Q: What does r²SCAN give for Tl₂MnFeS₄ (C2)?
A: The unit cell volume (Z = 2) is 398.6 Å³ and the volume per atom is 24.91 Å³.

Task: estimate the BEEF-vdW result for RuPt (Pmma).
Answer: unit cell volume (4 atoms) 59.63 Å³

Task: estimate the PET-OMat-S (machine-learned potential) result for SrLiP (P6₃/mmc).
Answer: unit cell volume 133.8 Å³ and number of formula units Z 2

Q: What does r²SCAN give for Hf₃ZrO₈ (I4̄2m)?
A: The unit cell volume is 267.5 Å³ and the number of formula units Z is 2.

Q: What does r²SCAN give for sodium trichloride (P2₁2₁2₁)?
A: The unit cell volume is 435.0 Å³ and the number of atoms in the cell is 16.

Q: What does r²SCAN give for Hf₂TiN (P6₃/mmc)?
A: The unit cell volume (Z = 2) is 129.4 Å³.

Q: What does PBE+D3(BJ) give for ordered ZnSe₀.₅Te₀.₅ (P3m1)?
A: The unit cell volume (4 atoms) is 102.9 Å³.

Q: What does r²SCAN give for Ta₂RuAl₅ (P4/mmm)?
A: The unit cell volume (Z = 1) is 124.1 Å³.

Q: What does GGA-PBEsol give for Y2Sc2GaN5 (R3m)?
A: The unit cell volume (hexagonal axes, Z = 3) is 361.5 Å³.

Task: estimate the PBE+D3(BJ) result for NaLiNbO₂ (P3m1).
Answer: unit cell volume 61.24 Å³ and number of atoms in the cell 5

Q: What does GGA-PBEsol give for Cd2SSe (P3m1)?
A: The unit cell volume is 105.1 Å³, the number of formula units Z is 1 and the volume per atom is 26.27 Å³.

Task: estimate the rSCAN result for Sn₃Se₂Te (P3̄m1).
Answer: unit cell volume 172.7 Å³ and number of formula units Z 1

Q: What does rev-vdW-DF2 give for SnMoSTe₃ (P3m1)?
A: The unit cell volume (Z = 1) is 157.5 Å³ and the volume per atom is 26.25 Å³.

Q: What does GGA-PBE give for L12 Ni3Sn (Pm-3m)?
A: The unit cell volume (4 atoms) is 52.08 Å³.

Task: estimate the GGA-PBEsol result for MgZnO₂ (Pmc2₁).
Answer: unit cell volume 94.62 Å³ and number of formula units Z 2

Q: What does GGA-PBEsol give for Al₄AsBi₃ (P4̄3m)?
A: The unit cell volume (Z = 1) is 235.7 Å³.